First-principles data

Task: estimate the DFT (r2SCAN) result for tetragonal Ca2AgZn7 (P-4m2).
Answer: mean Ca Bader volume 14.6 Å^3, mean Ag Bader volume 23.0 Å^3 and mean Zn Bader volume 19.5 Å^3

Task: estimate the r²SCAN+rVV10 result for Cmcm ScSi(010) on R-3m Ti8C5(01-12).
Answer: shortest distance across the interface 1.93 Å

Q: What does HSE06 with spin–orbit coupling give for negative charge carriers (e⁻) in trigonal Ba3CaBi2O9 (P-3m1)?
A: The peak thermoelectric power factor per relaxation time at 300 K is 2.1 ×10¹⁰ W/(m K² s), the peak thermoelectric power factor per relaxation time at 600 K is 5.7 ×10¹⁰ W/(m K² s) and the peak thermoelectric power factor per relaxation time at 900 K is 10 ×10¹⁰ W/(m K² s).

Task: estimate the DFT (r2SCAN) result for triclinic Ca2MnN3 (P-1) (temp. 300 K).
Answer: median MFP of heat-carrying phonons 18 nm, median group velocity of heat-carrying phonons 3.7 km/s and median relaxation time of heat-carrying phonons 4.4 ps

Q: What does r²SCAN+U give for trigonal PbNiMo2O8 (P-3m1)?
A: The average Bader charge of Pb is 1.55 e, the average Bader charge of Ni is 1.47 e, the average Bader charge of Mo is 2.75 e and the average Bader charge of O is -1.07 e.

Q: What does r²SCAN+rVV10 give for monoclinic Ba6Sb2AsTe (P2_1/c)?
A: The total DOS at the Fermi energy calculated with SOC is 0.28 per eV per atom.

Task: estimate the DFT (r2SCAN) result for triclinic Ti2Ta (P-1).
Answer: average Bader charge of Ti 0.40 e and average Bader charge of Ta -0.81 e

Q: What does M06-SX give for HfTiGe (P4/nmm) (+3% biaxial strain in the (110) plane)?
A: The density of states N(E) averaged over approximately E_F ± 0.2 eV is 0.411 states/eV per atom.

Task: estimate the r²SCAN+rVV10 with HSE06 band edges result for a BaSrTi2O6(100) [perovskite (110)]/SrTiO3(110) heterostructure, fit 2.
Answer: valence band step from SrTiO3 to BaSrTi2O6 0.202 eV and conduction band step from SrTiO3 to BaSrTi2O6 0.171 eV

Q: What does optPBE-vdW give for AlB2-type calcium disilicide?
A: The density of states N(E) averaged over approximately E_F ± 0.4 eV is 0.504 states/eV per atom.

Q: What does r²SCAN+rVV10 with HSE06 band edges give for the hydrogen interstitial (H_{i}) in monoclinic SrSeO3 (strontium selenite) (P2_1/c) (defect formation energy minimized over growth conditions) (remark: further charges may be stable)?
A: The formation energy at the VBM for charge state +1 is -1.44 eV, the formation energy at the VBM for charge state 0 is 1.88 eV and the formation energy at the VBM for charge state -1 is 5.18 eV.

Task: estimate the DFT (r2SCAN) result for rhombohedral Li2TaBiO6 (R3) ((0001) plane strained biaxially by +0.5%).
Answer: relative change in the (0001) interplanar spacing -0.328 %

Q: What does DFT (r2SCAN) give for the tetragonal Sr2Pt3AuGa4(001) surface (P-4m2) (top layer a half layer of Sr, then Pt and, on the other side, top layer a half layer of Sr, then Ga)?
A: The average surface energy is 1.10 J/m2 and the mean tensile surface stress τ (in-plane average) is 0.6 N/m.

Q: What does DFT (r2SCAN) give for trigonal CeB12H12 (P31c)?
A: The electron density-of-states effective mass is 5.3 m_e, the effective conduction band density of states (300 K) is 3.1e+20 cm⁻³, the energy separation to the next conduction band of the same spin is 0.00 eV, the ΔE from CBM to opposite-spin CBM is 0.23 eV, the hole effective mass m_p* is 26 m_e and the hole density-of-states effective mass is 13 m_e.

Task: estimate the DFT (r2SCAN) result for orthorhombic CrMnP2 (Pmn2_1).
Answer: average Bader charge of Cr 1.01 e, average Bader charge of Mn 0.89 e and average Bader charge of P -0.95 e

Task: estimate the r²SCAN+rVV10 result for the (0001) surface of MnSi2Te4 (R-3m).
Answer: electron work function 4.64 eV